Simulation summary

Calculations on amorphous Ni$_{0.66}$Si$_{0.34}$ with r2SCAN meta-GGA (remark: a learned potential made the glass; this method failed its lab check) yield a total thermal conductivity at 300 K of 5.76 W/(m K), an electronic thermal conductivity at 300 K of 4.94 W/(m K) and a vibrational thermal conductivity at 300 K of 0.82 W/(m K).